Crystal & Symmetry & Theory & Remark & Result \\
\hline
Ba3Ho2O5Cl2 & I4/mmm & r²SCAN & - & unit cell volume 481.9 Å³; number of atoms in the cell 24 \\
Tl2TiB2O6 & R-3m & r2SCAN+rVV10 & - & unit cell volume (hexagonal axes, Z = 3) 433.9 Å³ \\
Ti3AlC & Pm-3m & r²SCAN & - & unit cell volume (Z = 1) 72.35 Å³; volume per atom 14.47 Å³ \\
Sc3As & Pnma & r²SCAN & - & unit cell volume (16 atoms) 348.2 Å³; volume per atom 21.76 Å³ \\
HfNb3O8 & C222 & SevenNet-0 (machine-learned potential) & doubtful: it relaxed to a cell whose proportions differ from the given one's by over 8% & unit cell volume (Z = 2) 325.2 Å³ \\
chromium difluoride (CrF2) & P-1 & r²SCAN & - & unit cell volume (12 atoms) 158.3 Å³ \\
NiRuAuSi3 & Pm & PBEsol & - & unit cell volume 161.5 Å³; number of formula units Z 2 \\
europium dicarbide (EuC2) & I4/mmm & HSE12 & - & unit cell volume (Z = 2) 111.2 Å³ \\
potassium dithorium phosphate (KTh2(PO4)3) & R-3c & r²SCAN & - & unit cell volume (hexagonal axes) 1903 Å³; number of formula units Z 6; volume per atom 17.62 Å³ \\
Au2PuLi2Sb2 & R-3m & r²SCAN & - & unit cell volume (hexagonal axes) 440.4 Å³; number of atoms in the cell 21 \\
GaInAlAs3 & P1 & GFN1-xTB (tight binding) & - & unit cell volume (Z = 2) 280.6 Å³; volume per atom 23.38 Å³ \\
ThCoI6 & P-31c & r2SCAN+U & - & unit cell volume (Z = 2) 689.4 Å³; volume per atom 43.09 Å³ \\
Al3Ir3TiHf2Mg3 & Imm2 & MACE-MPA-0 (machine-learned potential) & - & unit cell volume 388.4 Å³; number of formula units Z 2 \\
Ru8Ir & I4/mmm & GAM & - & unit cell volume 248.2 Å³; number of atoms in the cell 18 \\
YLi2 & Fd-3m & SevenNet-l3i5 (machine-learned potential) & - & unit cell volume (24 atoms) 556.1 Å³ \\
ZnInAsS & R3m & PET-MAD-S 1.6 (machine-learned potential) & - & unit cell volume (hexagonal axes, 12 atoms) 291.5 Å³ \\
Mn2TaHf & Cmmm & PET-OMat-S (machine-learned potential) & - & unit cell volume (Z = 4) 239.9 Å³; volume per atom 15.00 Å³ \\
Sc3Y2AlN6 & P3m1 & PET-MAD-S 1.6 (machine-learned potential) & - & unit cell volume 171.8 Å³; number of atoms in the cell 12 \\
Mo2TbCaO8 & I-4 & r2SCAN+U & - & unit cell volume (24 atoms) 304.6 Å³ \\
CdAgCsS2 & Cmme & r2SCAN+rVV10 & - & unit cell volume (20 atoms) 552.0 Å³ \\
WScBa2O6 & Fm-3m & PBE & - & unit cell volume (Z = 4) 558.4 Å³; volume per atom 13.96 Å³ \\
Mg3S2Se & R3 & PET-MAD-S 1.6 (machine-learned potential) & - & unit cell volume (hexagonal axes, 36 atoms) 859.6 Å³ \\
Ni8CoFe & P4/m & HSE06 & - & unit cell volume (Z = 1) 113.3 Å³ \\
SnGe3O8 & P-421m & r²SCAN & - & unit cell volume 239.5 Å³; number of formula units Z 2 \\